First-principles data

## Sr₂Zn₂O₂SeS in P3m1
r²SCAN results
single-crystal elastic constant C11: 117 GPa
single-crystal elastic constant C12: 52.3 GPa
single-crystal elastic constant C13: 42.9 GPa
single-crystal elastic constant C33: 90.9 GPa
single-crystal elastic constant C44: 33.0 GPa
single-crystal elastic constant C14: 1.5 GPa